Calculated properties

MnV5 in C2/m, No. 12 | r2SCAN meta-GGA | net moment: 0.00 μB per atom
AgCu6Mo5O24V in P1, No. 1 | r2SCAN+U | net moment: 0.05 μB per atom
Y2RuGe2 in C2/m | r2SCAN meta-GGA (remark: the magnetic order is undecided) | net moment: 0.04 μB per atom
F6MnPb in R-3m, No. 166 | r2SCAN+rVV10 | net moment: 0.38 μB per atom
Li5NbO4 in P21/m, No. 11 | r2SCAN meta-GGA | net moment: 0.00 μB per atom
RbMgCrF6 in Imma | r2SCAN+U | net moment: 0.33 μB per atom
MnRh4Zn2Zr in P4/mmm, No. 123 | r2SCAN meta-GGA | net moment: 0.00 μB per atom
MnNi4P3Y2 in P-4m2, No. 115 | GGA-PBEsol | net moment: 0.33 μB per atom
Co2NiPt in I4/mmm, No. 139, -3% biaxial strain in the (100) plane | GGA-PBEsol | net moment: 1.13 μB per atom
Co2GeRuSi2 in Amm2, No. 38, -1% uniaxial strain along [001] | HSE06 hybrid DFT | net moment: 0.32 μB per atom
Al4Cr3Mn4Mo4W in P-43m, No. 215 | GGA-PBEsol | net moment: 0.49 μB per atom
FeAl (iron monoaluminide) in Imma, No. 74, +3% biaxial strain in the (001) plane | DFT-LDA | net moment: 0.92 μB per atom
V3Mn8In in P3m1 | r2SCAN meta-GGA | net moment: 0.00 μB per atom
Ba3EuI8 in I4/mmm | r2SCAN+rVV10 | net moment: 0.58 μB per atom
Al2CuIr4Mn in P4/mmm, No. 123 | GAM (remark: doubtful) | net moment: 0.00 μB per atom
FeAu3O6 in C2/m | r2SCAN+U | net moment: 0.00 μB per atom
RbNbF6 (rubidium hexafluoroniobate) in R-3, No. 148 | r2SCAN meta-GGA | net moment: 0.00 μB per atom
BaCoO2 in Cmme, No. 67, -1.5% biaxial strain in the (010) plane | HSE06 hybrid DFT | net moment: 0.00 μB per atom
KY2FeO6 in R-3 | HSE06 hybrid DFT | net moment: 0.30 μB per atom
Rb2InCrBr6 in Fm-3m | r2SCAN+U+rVV10 | net moment: 0.00 μB per atom
TlSr2OsO6 in P1 | r2SCAN meta-GGA | net moment: 0.10 μB per atom
MoRuIrO6 in P3m1, (11-20) surface, 6.9 Å film | HSE06 hybrid DFT (remark: doubtful) | net moment: 0.11 μB per atom
IrNa3O8Y3 in R-3m, No. 166 | r2SCAN meta-GGA | net moment: 0.00 μB per atom
CeFe2Mg3 in P6/mmm, No. 191 | GGA-PBEsol (remark: doubtful) | net moment: 0.00 μB per atom